Simulation summary

In2NP (space group P3m1) | PET-OMat-S (machine-learned potential) | unit-cell volume (Z = 1) 84.12 Å³ | volume per atom 21.03 Å³
cubic K2UBr6 (space group #225) | HSE06 hybrid DFT | unit cell volume (36 atoms) 1348 Å³
trigonal ZrSnS3Se (space group #156) | MACE-MPA-0+D3(BJ) (machine-learned potential) | cell volume 138.3 Å³ | number of atoms in the cell 6
tetragonal LaScAs2 (space group #123) | PET-OMAD-S (machine-learned potential) | volume of the unit cell 99.73 Å³ | number of formula units Z 1 | volume per atom 24.93 Å³
monoclinic AgAsSe2 (space group #15) | r2SCAN meta-GGA | cell volume (Z = 4) 370.1 Å³ | volume per atom 23.13 Å³
β-PbO2 (space group P42/mnm) | r2SCAN meta-GGA | volume of the unit cell (6 atoms) 85.09 Å³ | volume per atom 14.18 Å³
orthorhombic CdIrSn2 (space group #63) | DFT (PBEsol) | conventional cell volume (Z = 4) 328.4 Å³
rhombohedral GaYO3 (space group #167) | DFT (PBE) | conventional cell volume (hexagonal axes) 340.9 Å³ | number of formula units Z 6
hollandite KIr4O8 (space group #87) | DFT (PBEsol) | volume of the unit cell (Z = 2) 320.3 Å³
Ca2Ag17 (space group R-3m) | r2SCAN meta-GGA | volume of the conventional unit cell (hexagonal axes, 57 atoms) 1113 Å³
Gd2CN2O2 (space group P-3m1) | r2SCAN meta-GGA | volume of the conventional unit cell (Z = 1) 101.7 Å³
orthorhombic Hg2Sn2AsSb3 (space group #42) | SevenNet-l3i5 (machine-learned potential) | unit cell volume (32 atoms) 1104 Å³
cubic LiWO3 (space group #221) | DFT (PBEsol) | cell volume (5 atoms) 57.78 Å³
trigonal SrCoO6I (space group #149) | SevenNet-l3i5 (machine-learned potential) | volume of the unit cell (Z = 1) 123.3 Å³
AgInP2Se6 (space group P-31c) | rVV10 | volume of the conventional unit cell 504.8 Å³ | number of formula units Z 2
monoclinic VH4O2BrCl (space group #8) | r2SCAN meta-GGA (remark: not the ground state) | unit-cell volume (Z = 2) 244.5 Å³
orthorhombic Y2Ge (space group #63) | DFT (PBEsol) | unit cell volume (Z = 4) 305.0 Å³
monoclinic Ba2BiF (space group #15) | r2SCAN meta-GGA | cell volume V 570.1 Å³ | number of atoms in the cell 16
Ba2GaNbO6 (space group P-3m1) | r2SCAN meta-GGA | unit cell volume (30 atoms) 406.8 Å³
tetragonal InGa2PBi2 (space group #119) | DFT-LDA | conventional cell volume 340.5 Å³ | number of atoms in the cell 12
tetragonal RbLaTiO4 (space group #129) | r2SCAN meta-GGA | unit cell volume 207.6 Å³ | number of formula units Z 2
SrPb3Te4 (space group Pm-3m) | PET-OMAD-S (machine-learned potential) | unit cell volume 273.7 Å³ | number of atoms in the cell 8
rhombohedral Sn2Ge2Te3 (space group #166) | r2SCAN meta-GGA | unit cell volume (hexagonal axes) 663.8 Å³ | number of formula units Z 3
tetragonal MgCdZn2S4 (space group #121) | HSE06 hybrid DFT | unit cell volume 350.8 Å³ | number of formula units Z 2 | volume per atom 21.92 Å³